With r²SCAN, we obtain for Hf$_{4}$InC$_{2}$Bi in P$\bar{6}$m2 a plasma frequency of 4.40 eV, a rms Fermi velocity of 7.27 ×10⁵ m/s, a resistivity times mean free path of 18.8 ×10⁻¹⁶ Ω m², a lowest plasma frequency of 1.82 eV, a highest plasma frequency of 5.23 eV and a resistivity times mean free path along best axis of 13.5 ×10⁻¹⁶ Ω m². Calculations on Pd$_{8}$GaAs$_{2}$ in Immm with r²SCAN yield a plasma frequency of 4.08 eV, a rms Fermi velocity of 5.37 ×10⁵ m/s, a resistivity times mean free path of 17.1 ×10⁻¹⁶ Ω m², a lowest plasma frequency of 3.72 eV, a highest plasma frequency of 4.70 eV and a resistivity times mean free path along best axis of 13.6 ×10⁻¹⁶ Ω m². Calculations on CaIr$_{2}$In$_{9}$ in P6/mmm with r²SCAN yield a plasma frequency of 3.20 eV, a rms Fermi velocity of 5.49 ×10⁵ m/s, a resistivity times mean free path of 30.4 ×10⁻¹⁶ Ω m², a lowest plasma frequency of 3.01 eV, a highest plasma frequency of 3.54 eV and a resistivity times mean free path along best axis of 25.9 ×10⁻¹⁶ Ω m². With r²SCAN, we obtain for BaSr$_{2}$Ag$_{2}$Sn$_{2}$ in R$\bar{3}$m a plasma frequency of 0.88 eV, a rms Fermi velocity of 3.00 ×10⁵ m/s, a resistivity times mean free path of 202 ×10⁻¹⁶ Ω m², a lowest plasma frequency of 0.82 eV, a highest plasma frequency of 0.92 eV and a resistivity times mean free path along best axis of 192 ×10⁻¹⁶ Ω m². Calculations on ScCo$_{4}$Ga$_{3}$ in P4/mmm with r²SCAN yield a plasma frequency of 3.74 eV, a rms Fermi velocity of 4.58 ×10⁵ m/s, a resistivity times mean free path of 16.8 ×10⁻¹⁶ Ω m², a lowest plasma frequency of 2.18 eV, a highest plasma frequency of 4.32 eV and a resistivity times mean free path along best axis of 13.0 ×10⁻¹⁶ Ω m². With r²SCAN+rVV10, we obtain for BaPdAuBi2 in P21/m a plasma frequency of 3.51 eV, a rms Fermi velocity of 5.83 ×10⁵ m/s, a resistivity times mean free path of 24.9 ×10⁻¹⁶ Ω m², a lowest plasma frequency of 2.80 eV, a highest plasma frequency of 4.06 eV and a resistivity times mean free path along best axis of 19.2 ×10⁻¹⁶ Ω m². With r²SCAN, we obtain for La$_{2}$Y$_{2}$Ag in I4/mmm a plasma frequency of 3.47 eV, a rms Fermi velocity of 3.97 ×10⁵ m/s, a resistivity times mean free path of 17.2 ×10⁻¹⁶ Ω m², a lowest plasma frequency of 2.31 eV, a highest plasma frequency of 3.92 eV and a resistivity times mean free path along best axis of 13.8 ×10⁻¹⁶ Ω m². Calculations on LaScZn in P4/nmm with r²SCAN yield a plasma frequency of 2.49 eV, a rms Fermi velocity of 2.82 ×10⁵ m/s, a resistivity times mean free path of 24.7 ×10⁻¹⁶ Ω m², a lowest plasma frequency of 2.45 eV, a highest plasma frequency of 2.58 eV and a resistivity times mean free path along best axis of 23.6 ×10⁻¹⁶ Ω m².